Simulation summary

Calculations on WAu7 in Im-3m with r²SCAN yield a unit cell volume of 276.7 Å³ and a number of formula units Z of 2. Calculations on CuSc2PS2 in R3m, No. 160 with r²SCAN yield a conventional cell volume (hexagonal axes, 18 atoms) of 330.8 Å³. Calculations on CdIn2S4 in Fd-3m with r²SCAN+rVV10 yield a unit cell volume (56 atoms) of 1285 Å³. Calculations on MgV3O8 in P21/c, No. 14 with r²SCAN+U yield a unit cell volume of 595.7 Å³ and a number of formula units Z of 4. Calculations on Al4AsP3 in P-43m with PBE yield a unit cell volume of 172.4 Å³ and a number of formula units Z of 1. Calculations on YCoFeGe2 in I-4m2, No. 119 with PBEsol yield a volume of the unit cell (Z = 2) of 154.3 Å³. With r²SCAN+rVV10, we obtain for LaAg2BiTe4 in P2/m a volume of the conventional unit cell of 240.9 Å³ and a number of formula units Z of 1. With HSE06, we obtain for Ca2ScSbO6 in Fm-3m, No. 225 a unit cell volume (Z = 4) of 507.7 Å³ and a volume per atom of 12.69 Å³. With HSEsol, we obtain for Li2Zr3Pt2AuIn3 in I-4m2, No. 119 a unit-cell volume of 398.9 Å³ and a number of formula units Z of 2. With PET-OMat-S (machine-learned potential), we obtain for Na2VCS in P-6m2, No. 187 a unit cell volume of 100.3 Å³ and a number of atoms in the cell of 5. Calculations on CuMgZnAlS4 in I-4, No. 82 with PET-MAD-S 1.6 (machine-learned potential) yield a cell volume V of 315.3 Å³ and a number of formula units Z of 2. Calculations on CdPbO3 in R-3 with r²SCAN+rVV10 yield a cell volume (hexagonal axes, 30 atoms) of 414.8 Å³. Calculations on RuAl7 in P4/mmm, No. 123 with HSE06 yield a conventional cell volume (Z = 1) of 121.4 Å³. With AM05, we obtain for CsLiWO4 in F-43m a unit cell volume (28 atoms) of 602.2 Å³ and a volume per atom of 21.51 Å³. With LDA, we obtain for Mo2PtNi in P4/mmm, No. 123 a volume of the conventional unit cell (Z = 1) of 54.16 Å³ and a volume per atom of 13.54 Å³. With vdW-DF2, we obtain for Cu5Ga in Cmmm, No. 65 a unit-cell volume (Z = 2) of 165.5 Å³. Calculations on NaOsO3 in Pm-3m, No. 221 with r²SCAN yield a volume of the conventional unit cell of 56.70 Å³, a number of atoms in the cell of 5 and a volume per atom of 11.34 Å³. Calculations on RbVMoBr6 in P3m1, No. 156 with r²SCAN+U+rVV10 yield a unit cell volume of 299.9 Å³ and a number of atoms in the cell of 9. With HSE06+D3(BJ), we obtain for InAt3 in C2/m a cell volume (Z = 4) of 635.1 Å³. Calculations on Cu3Mn3S8 in R-3m with r²SCAN yield a cell volume (hexagonal axes) of 708.5 Å³ and a number of atoms in the cell of 42. With r²SCAN, we obtain for LHO in C2/m, No. 12 a cell volume (22 atoms) of 394.8 Å³. Calculations on Rb3OCl in Pnma, No. 62 with r²SCAN+rVV10 yield a unit cell volume of 569.8 Å³ and a number of formula units Z of 4. Calculations on Ir3GaB in R-3m, No. 166 with MACE-MPA-0 (machine-learned potential) yield a unit cell volume (hexagonal axes, Z = 6) of 415.6 Å³. With PBEsol, we obtain for Sc5Co4Si in P4/mmm, No. 123 a cell volume V of 151.1 Å³, a number of atoms in the cell of 10 and a volume per atom of 15.11 Å³.